- BiSb₂Se₃ [P3m1]: PBE+D3(BJ) volume of the unit cell (Z = 2) 331.5 Å³, volume per atom 27.63 Å³
- Ga2Al2P3As [P3m1]: LDA volume of the unit cell 163.6 Å³, number of formula units Z 1, volume per atom 20.46 Å³
- La3GaO [C2/m]: r²SCAN+rVV10 unit cell volume (Z = 4) 580.6 Å³
- CaLa₂O₄ [Cmcm]: SevenNet-l3i5 (machine-learned potential) unit cell volume 469.8 Å³, number of atoms in the cell 28